Calculated properties

1. Zr2V3Si in P63/mmc: r2SCAN meta-GGA Curie Weiss temperature -284 K
2. TiF3 in Cmmm: r²SCAN+U Curie Weiss temperature -69 K; vs experiment: TiF3 (R-3c): Curie-Weiss temperature = -75 K (fit over 150-295 K)